Calculated properties

Crystal	Symmetry	System	Functional	Remark	Result
BaBPO5	P3221	O vacancy, site 3b at 0.96 0 1/6, in the growth that favours it most	r²SCAN with HSE06 band edges	further charges may be stable	defect formation energy E^f for a mid-gap Fermi level 2.77 eV
Al₂Ga₃Ni₈Mn₂Si	R-3m	-	r²SCAN	-	heat of formation -0.46 eV per atom
V₂Li₃O₄F₂	P2₁/m	-	HSE06	-	calculated E_gap 1.82 eV
In₂Ba₃O₆	I4/mmm	Ba on the In site	HSE06	-	transition level (-1/+1) above Ev 0.82 eV; transition level (-1/+1) below Ec 1.27 eV
amorphous As–Te (16 at.% As and 84 at.% Te)	-	-	HSE06	a learned potential made the glass	calculated bandgap energy with band tails omitted 1.108 eV
Rh3NiAl6	Amm2	at 4 GPa	r²SCAN	-	cell parameter a 4.331 angstrom; b 4.330 angstrom; cell parameter along the c axis 14.03 angstrom; mass density 6.684 g/cm³; average nearest-neighbor distance 2.519 angstrom; min. Rh–1NN distance 2.492 angstrom
VAu₂Cs₂Te₄	C222	-	r²SCAN+rVV10	-	calculated E_gap 0.00 eV
rucklidgeite (Bi₂PbTe₄)	-	conduction-band electrons	HSE06 with spin–orbit coupling	-	peak relaxation-time-normalized power factor at 300 K 4.0 ×10¹⁰ W/(m K² s); peak relaxation-time-normalized power factor at 600 K 19 ×10¹⁰ W/(m K² s); peak relaxation-time-normalized power factor at 900 K 39 ×10¹⁰ W/(m K² s)